First-principles data

We ran DFT-r2SCAN on Nb3Ti on amorphous Al2O3 (remark: a learned potential made the glass; this method failed a lab check: effective work function on HfO₂) and found that its effective workfunction Φ_eff is 3.815 eV. We ran DFT-r2SCAN on a-Al₂O₃ with a Ru₃Ba metal gate (remark: a learned potential made the glass; this method failed a lab check: effective work function on HfO₂) and found that its effective workfunction Φ_eff is 3.36 eV. We ran DFT-r2SCAN on a-Al₂O₃ with a Ru₃La metal gate (remark: a learned potential made the glass; this method failed a lab check: effective work function on HfO₂) and found that its effective workfunction Φ_eff is 3.527 eV. We ran DFT-r2SCAN on a-ZrO₂ with a Re₃W metal gate (remark: a learned potential made the glass; this method failed a lab check: effective work function on HfO₂) and found that its effective workfunction Φ_eff is 4.282 eV. We ran DFT-r2SCAN on crystalline Ta on amorphous HfO2 with 7 O/nm² between them (remark: a learned potential made the glass; this method failed its lab check) and found that its effective workfunction Φ_eff is 3.857 eV. We ran DFT-r2SCAN on a-Al₂O₃ with a MoRu metal gate (remark: a learned potential made the glass; this method failed a lab check: effective work function on HfO₂) and found that its effective workfunction Φ_eff is 4.084 eV. We ran DFT-r2SCAN on PtRu on amorphous HfO2 (remark: a learned potential made the glass; this method failed a lab check: effective work function on HfO₂) and found that its effective workfunction Φ_eff is 4.768 eV. We ran DFT-r2SCAN on a-ZrO₂ with a crystalline Pt₃Al metal gate, with 7 interfacial O atoms per nm² (remark: a learned potential made the glass; this method failed its lab check) and found that its effective workfunction Φ_eff is 5.623 eV. When a-ZrO₂ with a Hf₃Pd metal gate is calculated with DFT-r2SCAN (remark: a learned potential made the glass; this method failed a lab check: effective work function on HfO₂), the effective workfunction Φ_eff is 3.72 eV. We ran DFT-r2SCAN on a-HfO₂ with a Nb₃Co metal gate (remark: a learned potential made the glass; this method failed a lab check: effective work function on HfO₂) and found that its effective workfunction Φ_eff is 3.763 eV. When a-HfO₂ with a crystalline Ni₃Al metal gate is calculated with DFT-r2SCAN (remark: a learned potential made the glass; this method failed its lab check), the effective workfunction Φ_eff is 4.402 eV. When a-HfO₂ with a Tc metal gate is calculated with DFT-r2SCAN (remark: a learned potential made the glass; this method failed a lab check: effective work function on HfO₂), the effective workfunction Φ_eff is 4.044 eV.